Computed values

At the r2SCAN level, NaTl2AgF6 in R3 shows an avg. Bader vol. (Na) of 8.4 Å^3, an avg. Bader vol. (Tl) of 22.4 Å^3, an avg. Bader vol. (Ag) of 20.3 Å^3 and an avg. Bader vol. (F) of 16.0 Å^3.

At the r2SCAN+U level, a neutral Sr vacancy in Sr2CoTeO6 in P21/c (Sr-rich) shows a ΔEf of 8.80 eV.